First-principles data

Calculations on the magnesium palladium platinum silicide Mg4PdPtSi2 in P-6m2 with r2SCAN yield a PDOS(EF) of palladium 4d orbitals per eV per atom of Pd of 0.15, a PDOS(EF) of platinum 5d orbitals per eV per atom of Pt of 0.15 and a PDOS(EF) of silicon 3p orbitals per eV per atom of Si of 0.44.
With HISS+SOC, we obtain for the barium antimonide Ba2Sb in Fm-3m an elastic tensor component C44 of 8.32 GPa, a Poisson's ratio (Hill) of 0.308, a longitudinal wave velocity of the polycrystalline aggregate of 2.951 km/s, a polycrystalline transverse sound velocity of 1.555 km/s and a ΘD (elastic) of 144.0 K.
With r2SCAN, we obtain for intermetallic Sc6NiZn5 in Cmmm a real permittivity ε′ at 633 nm of 2.0 and an imaginary part of the relative permittivity at 633 nm of 14.
Calculations on Ga2SrSe2S2 in Cccm with r2SCAN and r2SCAN+rVV10 yield a low-frequency dielectric constant of 9.2.
Calculations on Pu2ClF6 in Immm with r2SCAN+U yield an interband imaginary permittivity ε″ at 0.5 eV of 0.01, an interband imaginary permittivity ε″ at 0.75 eV of 0.01, an interband imaginary permittivity ε″ at 1 eV of 0.07, an interband imaginary permittivity ε″ at 1.25 eV of 0.06, an interband imaginary permittivity ε″ at 1.5 eV of 0.05 and an interband imaginary permittivity ε″ at 2 eV of 0.33.
With G0W0+BSE, we obtain for the rubidium potassium gold carbide RbKAu2C4 in P-4m2 an Eb (lowest direct exciton) of 0.727 eV, an optical gap (lowest bright exciton) of 3.049 eV and a n(589 nm) with excitonic effects of 2.243.
Calculations on the cesium neptunium sulfide CsNpS3 in Pm-3m with r2SCAN+rVV10 yield a density of states at the Fermi level with spin-orbit coupling of 0.37 per eV per atom.
Calculations on the potassium lead iron iodide KPbFe2I8 in P1 with r2SCAN+U+rVV10 yield an electron effective mass of 12.00 m0.